First-principles data

GaSbF6 (C2/m) by r2SCAN → electron density of states mass 0.79 m_e, effective density of conduction states at 300 K 1.7e+19 per cm³, distance to the next conduction band 1.48 eV, hole mass 1.7 m_e, hole density of states mass 5.4 m_e, effective density of valence states at 300 K 3.2e+20 per cm³
CaMg2CrN4 (Pmn21) by r2SCAN → electron density of states mass 7.2 m_e, effective density of conduction states at 300 K 4.8e+20 per cm³, distance to the next conduction band 0.00 eV, hole mass 3.1 m_e, hole density of states mass 5.2 m_e, effective density of valence states at 300 K 3e+20 per cm³
Ba2LaAlTe5 (Cmc21) by r2SCAN+rVV10 → electron density of states mass 0.70 m_e, effective density of conduction states at 300 K 1.5e+19 per cm³, distance to the next conduction band 0.07 eV, hole mass 0.65 m_e, hole density of states mass 0.95 m_e, effective density of valence states at 300 K 2.3e+19 per cm³
potassium calcium tantalum oxide (K3Ca2TaO6) (C2/m) by r2SCAN → electron density of states mass 1.1 m_e, effective density of conduction states at 300 K 3e+19 per cm³, distance to the next conduction band 0.55 eV, hole mass 4.7 m_e, hole density of states mass 13 m_e, effective density of valence states at 300 K 1.2e+21 per cm³
zinc gallium oxide (Zn2Ga2O5) (R3m) by r2SCAN → electron density of states mass 0.24 m_e, effective density of conduction states at 300 K 2.9e+18 per cm³, distance to the next conduction band 1.98 eV, hole mass 2.4 m_e, hole density of states mass 7.2 m_e, effective density of valence states at 300 K 4.9e+20 per cm³
lithium calcium rhenium nitride (LiCa2ReN4) (P21/m) by r2SCAN → electron density of states mass 1.1 m_e, effective density of conduction states at 300 K 2.7e+19 per cm³, distance to the next conduction band 0.86 eV, hole mass 1.5 m_e, hole density of states mass 3.1 m_e, effective density of valence states at 300 K 1.3e+20 per cm³
cesium calcium cadmium chloride (Cs2CaCdCl6) (Fm-3m) by r2SCAN+rVV10 → electron density of states mass 0.45 m_e, effective density of conduction states at 300 K 7.5e+18 per cm³, distance to the next conduction band 1.75 eV, hole mass 2.4 m_e, hole density of states mass 9.0 m_e, effective density of valence states at 300 K 6.8e+20 per cm³
TmScO2Se (P21/m) by r2SCAN → electron density of states mass 1.4 m_e, effective density of conduction states at 300 K 4.1e+19 per cm³, distance to the next conduction band 0.00 eV, hole mass 0.74 m_e, hole density of states mass 1.9 m_e, effective density of valence states at 300 K 6.7e+19 per cm³
AgPdIO6 (P-31c) by r2SCAN → electron density of states mass 4.3 m_e, effective density of conduction states at 300 K 2.3e+20 per cm³, distance to the next conduction band 0.12 eV, hole mass 1.7 m_e, hole density of states mass 3.4 m_e, effective density of valence states at 300 K 1.6e+20 per cm³
potassium copper palladium chloride (K2Cu2PdCl6) (C2/m) by r2SCAN+rVV10 → electron density of states mass 4.8 m_e, effective density of conduction states at 300 K 2.7e+20 per cm³, distance to the next conduction band 3.27 eV, hole mass 7.3 m_e, hole density of states mass 7.2 m_e, effective density of valence states at 300 K 4.9e+20 per cm³
rubidium lead copper fluoride (RbPbCuF6) (Imma) by r2SCAN → electron density of states mass 7.6 m_e, effective density of conduction states at 300 K 5.2e+20 per cm³, distance to the next conduction band of its spin 0.60 eV, hole mass 2.4 m_e, hole density of states mass 3.4 m_e, effective density of valence states at 300 K 1.5e+20 per cm³
sodium lithium niobium oxide (NaLi3Nb4O12) (Im-3) by r2SCAN → electron density of states mass 1.1 m_e, effective density of conduction states at 300 K 2.8e+19 per cm³, distance to the next conduction band 0.00 eV, hole mass 5.8 m_e, hole density of states mass 23 m_e, effective density of valence states at 300 K 2.8e+21 per cm³
Li4YSbO6 (C2) by r2SCAN → electron density of states mass 0.54 m_e, effective density of conduction states at 300 K 1e+19 per cm³, distance to the next conduction band 2.90 eV, hole mass 4.1 m_e, hole density of states mass 7.8 m_e, effective density of valence states at 300 K 5.5e+20 per cm³
calcium titanium oxide (CaTi2O5) (Pmmn) by r2SCAN → electron density of states mass 2.1 m_e, effective density of conduction states at 300 K 7.8e+19 per cm³, distance to the next conduction band 0.34 eV, hole mass 3.3 m_e, hole density of states mass 5.0 m_e, effective density of valence states at 300 K 2.8e+20 per cm³
C24H16HgMn2N4S6Sb2 (P-1) by r2SCAN+rVV10 → electron density of states mass 6.4 m_e, effective density of conduction states at 300 K 4e+20 per cm³, distance to the next conduction band of its spin 0.00 eV, hole mass 40 m_e, hole density of states mass 10 m_e, effective density of valence states at 300 K 8.5e+20 per cm³
KCuPu2S4 (Cmcm) by r2SCAN → electron density of states mass 3.8 m_e, effective density of conduction states at 300 K 1.9e+20 per cm³, distance to the next conduction band of its spin 0.00 eV, hole mass 2.4 m_e, hole density of states mass 2.4 m_e, effective density of valence states at 300 K 9.5e+19 per cm³
Tl6MnCl8 (Fm-3m) by r2SCAN+U+rVV10 → electron density of states mass 0.31 m_e, effective density of conduction states at 300 K 4.3e+18 per cm³, distance to the next conduction band of its spin 0.39 eV, distance to the conduction bottom of the other spin 0.01 eV, hole mass 0.65 m_e, hole density of states mass 0.87 m_e
BaAl2Se4 (P4/nbm) by r2SCAN+rVV10 → electron density of states mass 0.52 m_e, effective density of conduction states at 300 K 9.5e+18 per cm³, distance to the next conduction band 0.40 eV, hole mass 1.2 m_e, hole density of states mass 3.8 m_e, effective density of valence states at 300 K 1.9e+20 per cm³
mercury cadmium selenide (HgCd2Se3) (Cc) by r2SCAN+rVV10 → electron density of states mass 0.051 m_e, effective density of conduction states at 300 K 2.9e+17 per cm³, distance to the next conduction band 1.67 eV, hole mass 0.72 m_e, hole density of states mass 1.8 m_e, effective density of valence states at 300 K 6e+19 per cm³
KCN (Pmmn) by r2SCAN → electron density of states mass 1.5 m_e, effective density of conduction states at 300 K 4.8e+19 per cm³, distance to the next conduction band 0.95 eV, hole mass 4.0 m_e, hole density of states mass 3.9 m_e, effective density of valence states at 300 K 2e+20 per cm³
calcium bismuth fluoride (Ca5Bi3F) (I4/mcm) by r2SCAN+rVV10 → electron density of states mass 0.16 m_e, effective density of conduction states at 300 K 1.6e+18 per cm³, distance to the next conduction band 0.31 eV, hole mass 0.30 m_e, hole density of states mass 0.59 m_e, effective density of valence states at 300 K 1.1e+19 per cm³
double perovskite Sr2NdSbO6 by r2SCAN → electron density of states mass 0.62 m_e, effective density of conduction states at 300 K 1.2e+19 per cm³, distance to the next conduction band 0.06 eV, hole mass 4.9 m_e, hole density of states mass 9.3 m_e, effective density of valence states at 300 K 7.1e+20 per cm³
C10H13NO4 (P-1) by r2SCAN+rVV10 → electron density of states mass 8.1 m_e, effective density of conduction states at 300 K 5.7e+20 per cm³, distance to the next conduction band 0.00 eV, hole mass 23 m_e, hole density of states mass 10 m_e, effective density of valence states at 300 K 8.3e+20 per cm³
cesium uranium sulfide (Cs4US4) (I-42m) by r2SCAN+rVV10 → electron density of states mass 16 m_e, effective density of conduction states at 300 K 1.6e+21 per cm³, distance to the next conduction band of its spin 0.11 eV, distance to the conduction bottom of the other spin 0.86 eV, hole mass 29 m_e, hole density of states mass 13 m_e
AgAsOS (P21) by r2SCAN → electron density of states mass 0.88 m_e, effective density of conduction states at 300 K 2.1e+19 per cm³, distance to the next conduction band 0.26 eV, hole mass 1.2 m_e, hole density of states mass 2.1 m_e, effective density of valence states at 300 K 7.5e+19 per cm³
SrAg2P4O12 (P4/nbm) by r2SCAN → electron density of states mass 0.50 m_e, effective density of conduction states at 300 K 8.8e+18 per cm³, distance to the next conduction band 1.34 eV, hole mass 3.2 m_e, hole density of states mass 4.7 m_e, effective density of valence states at 300 K 2.6e+20 per cm³
NaGa(CO3)2 (R-3) by r2SCAN → electron density of states mass 0.97 m_e, effective density of conduction states at 300 K 2.4e+19 per cm³, distance to the next conduction band 1.41 eV, hole mass 5.9 m_e, hole density of states mass 29 m_e, effective density of valence states at 300 K 3.9e+21 per cm³
silver hafnium fluoride (Ag2HfF6) (P21/c) by r2SCAN → electron density of states mass 0.59 m_e, effective density of conduction states at 300 K 1.1e+19 per cm³, distance to the next conduction band 1.69 eV, hole mass 14 m_e, hole density of states mass 17 m_e, effective density of valence states at 300 K 1.8e+21 per cm³
C14H14MnN4O4 (Iba2) by r2SCAN+rVV10 → electron density of states mass 5.7 m_e, effective density of conduction states at 300 K 3.4e+20 per cm³, distance to the next conduction band of its spin 0.03 eV, hole density of states mass 15 m_e, effective density of valence states at 300 K 1.5e+21 per cm³, distance to the next valence band of its spin 0.23 eV
C9H7BrCl3N3 (P21) by r2SCAN+rVV10 → electron density of states mass 4.0 m_e, effective density of conduction states at 300 K 2e+20 per cm³, distance to the next conduction band 0.17 eV, hole mass 6.5 m_e, hole density of states mass 7.6 m_e, effective density of valence states at 300 K 5.3e+20 per cm³
rubidium titanium bromide (Rb3TiBr6) (P21/c) by r2SCAN+U+rVV10 → electron density of states mass 8.4 m_e, effective density of conduction states at 300 K 6.1e+20 per cm³, distance to the next conduction band of its spin 0.00 eV, distance to the conduction bottom of the other spin 0.68 eV, hole mass 27 m_e, hole density of states mass 11 m_e
C18H18CoN4O6 (P-1) by r2SCAN+rVV10 → electron density of states mass 3.2 m_e, effective density of conduction states at 300 K 1.4e+20 per cm³, distance to the next conduction band of its spin 0.42 eV, distance to the conduction bottom of the other spin 0.15 eV, hole density of states mass 12 m_e, effective density of valence states at 300 K 1.1e+21 per cm³